Simulation summary

According to r²SCAN, GeLa2Pt4Si3 [P-4m2] has a 450 nm reflectance of 42 %, a 550 nm reflectance of 42 %, a 633 nm reflectance of 53 % and a 650 nm reflectance of 53 %.

At the r²SCAN level, Ru4Ti3Zn [P4/mmm] shows a 450 nm reflectance of 60 %, a 550 nm reflectance of 57 %, a 633 nm reflectance of 54 % and a 650 nm reflectance of 54 %.

At the r²SCAN level, Al2AuMg3Y3 [P-62m] shows a 450 nm reflectance of 53 %, a 550 nm reflectance of 65 %, a 633 nm reflectance of 63 % and a 650 nm reflectance of 63 %.

At the r2SCAN+rVV10 level, Ag2Cl5I2 [C2/m] shows a 450 nm reflectance of 18 %, a 550 nm reflectance of 21 %, a 633 nm reflectance of 20 % and a 650 nm reflectance of 20 %.

At the r²SCAN level, CaRuSi2 [P2_1/m] shows a 450 nm reflectance of 42 %, a 550 nm reflectance of 41 %, a 633 nm reflectance of 41 % and a 650 nm reflectance of 42 %.

At the r²SCAN level, Ir2La4Ru [C2/m] shows a 450 nm reflectance of 53 %, a 550 nm reflectance of 51 %, a 633 nm reflectance of 54 % and a 650 nm reflectance of 54 %.

At the r²SCAN level, B82-Zr2Al [P63/mmc] shows a 450 nm reflectance of 54 %, a 550 nm reflectance of 52 %, a 633 nm reflectance of 50 % and a 650 nm reflectance of 49 %.

According to r²SCAN, CuSi2P3 [Imm2] has a 450 nm reflectance of 44 %, a 550 nm reflectance of 39 %, a 633 nm reflectance of 36 % and a 650 nm reflectance of 36 %.

At the r²SCAN level, Cu2O3 (copper(III) oxide) [Cmmm] shows a 450 nm reflectance of 45 %, a 550 nm reflectance of 44 %, a 633 nm reflectance of 45 % and a 650 nm reflectance of 46 %.

At the r²SCAN level, BaMgPd2Zn2 [P-3m1] shows a 450 nm reflectance of 52 %, a 550 nm reflectance of 68 %, a 633 nm reflectance of 74 % and a 650 nm reflectance of 74 %.

According to r2SCAN+rVV10, CrMnS4 [P2/m] has a 450 nm reflectance of 39 %, a 550 nm reflectance of 34 %, a 633 nm reflectance of 32 % and a 650 nm reflectance of 32 %.

At the r²SCAN level, HfFe4Sb [F-43m] shows a 450 nm reflectance of 55 %, a 550 nm reflectance of 60 %, a 633 nm reflectance of 56 % and a 650 nm reflectance of 57 %.